MgNb₂O₆ (C2/m, monoclinic), electrons by r2SCAN + SOC → highest power factor over relaxation time (300 K) 36 ×10¹⁰ W/(m K² s), highest power factor over relaxation time (600 K) 54 ×10¹⁰ W/(m K² s), highest power factor over relaxation time (900 K) 57 ×10¹⁰ W/(m K² s)
YRhAu₂ (P4/mmm, tetragonal) by PET-OMAD-S (machine-learned potential) → elastic constant C44 79.53 GPa, Poisson's ratio (Hill average) 0.324, longitudinal speed of sound in a polycrystal 4.033 km/s, transverse speed of sound in a polycrystal 2.059 km/s, elastic Debye temperature 264.5 K
Sc₆GeTe₃S₂ (C2/m, monoclinic) by DFT-r2SCAN → plasma frequency 3.27 eV, rms Fermi velocity 4.29 ×10⁵ m/s, resistivity times mean free path 20.3 ×10⁻¹⁶ Ω m², lowest plasma frequency 2.04 eV, highest plasma frequency 3.76 eV, resistivity times mean free path along best axis 15.4 ×10⁻¹⁶ Ω m²
Mg₀.₅Cd₀.₅Se/GaSb, (110) orientation, at the in-plane lattice constant of GaSb by HSE06 + SOC (remark: this method failed a lab check: barrier for electrons) → electron barrier from the first layer into the second 0.309 eV
Tl2PdBr3F (Amm2) by r2SCAN + SOC → valence spin splitting 0.00 meV, conduction spin splitting 0.00 meV, conduction spin splitting coefficient α 0.05 eV Å
(210) orthorhombic BaGe₂ surface by DFT-r2SCAN → surface energy 0.46 J/m2
Fr₄PoSe (P4/mmm, tetragonal) by r2SCAN+rVV10 → mean Bader basin volume (Fr) 47.9 Å³, mean Bader basin volume (Po) 68.3 Å³, mean Bader basin volume (Se) 52.1 Å³
Rb₂Pu₂TiSe₆ (C2/m, monoclinic) by r2SCAN+rVV10 → quadrupole coupling size (Ti) 5.80 MHz, highest NQR line (Ti) 1.13 MHz
BiIn₃Te₆ (P2₁/m, monoclinic), point defect Mg(In), Wyckoff site 2e at 0.46, 0.25, 0.66, growth conditions giving the lowest defect formation energy by r2SCAN+rVV10 with HSE06 band edges (remark: further charges may be stable) → formation energy with Fermi level in mid gap 0.05 eV
ScIn₅O₄ (P2/m, monoclinic) by DFT-r2SCAN → formation energy -1.67 eV/atom
CaSc₂Cu₃ (P4/mmm, tetragonal) by DFT-r2SCAN → plasma frequency 4.64 eV, rms Fermi velocity 4.80 ×10⁵ m/s, resistivity times mean free path 11.8 ×10⁻¹⁶ Ω m², lowest plasma frequency 2.81 eV, highest plasma frequency 5.32 eV, resistivity times mean free path along best axis 9.44 ×10⁻¹⁶ Ω m²
ScZr2Ni (P4mm) by DFT-r2SCAN → log moment slope with log volume 5.62, hydrostatic bulk modulus 84.2 GPa
Ba₂AuAl₃ (Fmmm, orthorhombic) by DFT-r2SCAN → mean Bader charge (Ba) 1.23 e, mean Bader charge (Au) -2.10 e, mean Bader charge (Al) -0.12 e
ordered RuIn₀.₅Ga₂Al₀.₅ (Pnnm, orthorhombic), temperature: 300 by DFT-r2SCAN → lattice thermal conductivity in its best direction at 300 K by the Boltzmann equation in r2SCAN 2.73 W/(m K), mean lattice thermal conductivity with one isotope of each element at 300 K by the Boltzmann equation in r2SCAN 2.51 W/(m K), share of the heat-carrying phonons' scattering that is by four-phonon collisions at 300 K by the Boltzmann equation in r2SCAN 12.2 %, free path beyond which half of the heat is carried at 300 K by the Boltzmann equation in r2SCAN 13.4 nm, lattice thermal conductivity along a at 300 K by the Boltzmann equation in r2SCAN 2.73 W/(m K), lattice thermal conductivity along b at 300 K by the Boltzmann equation in r2SCAN 2.39 W/(m K)
Eu₇Cl₂F₁₂ (P6̄, hexagonal) by DFT-r2SCAN → energy above hull 0.0 meV/atom, cohesive energy 5.29 eV/atom, density 6.74 g/cm³
Mg₈IrAu₂ (C2/m, monoclinic) by DFT-r2SCAN → nearest neighbours (Mg–Ir) 2.66 Å, nearest neighbours (Mg–Au) 2.75 Å
Ba2DyCu4O8 (Cmmm) by DFT-r2SCAN → field gradient Vzz (Ba) 10.5 ×10²¹ V/m², field gradient's asymmetry (Ba) 0.63, quadrupole coupling size (Ba) 59.7 MHz, highest NQR line (Ba) 31.8 MHz
ZrVO4 (Cmmm) by r2SCAN+U → hole mass (along c) 1.1 m_e, hole mass (along b) 2.7 m_e
La2Mg4RhIr (Amm2), (100) surface, ending in Mg over LaIr and, on the other side, ending in Mg over LaRh by DFT-r2SCAN → mean surface energy 0.90 J/m², mean tensile surface stress averaged over directions 1.2 N/m
Ca₈Rh₂Pt (Cm, monoclinic) by DFT-r2SCAN → plasma frequency 2.56 eV, rms Fermi velocity 3.39 ×10⁵ m/s, resistivity times mean free path 26.8 ×10⁻¹⁶ Ω m², lowest plasma frequency 2.29 eV, highest plasma frequency 2.98 eV, resistivity times mean free path along best axis 20.7 ×10⁻¹⁶ Ω m²
AgAu5 (Cm) by DFT-r2SCAN → colour CIELAB (L*) 84, colour CIELAB (a*) 14, colour CIELAB (b*) 15, colour CIELAB (C*) 20
C₁₆H₂₄Cl₄N₂Pd (C2, monoclinic) by r2SCAN+rVV10 shifted to the HSE06 gap → onset of direct absorption at 1 per μm 4.54 eV, computed onset above band gap 1.08 eV, onset of direct absorption at 10 per μm 5.00 eV, direct absorption at 589 nm 0.00 per μm, efficiency of an ideal solar cell 0.5 μm thick by direct absorption 0.3 %
Ba6In2NF (Fm-3m) by r2SCAN+rVV10 → formation energy -1.12 eV/atom
AgCrO₂ (P2/c, monoclinic), calculated at 300 K by r2SCAN+U → median free path (heat carriers) 51 nm, median speed (heat carriers) 4.0 km/s, median lifetime (heat carriers) 13 ps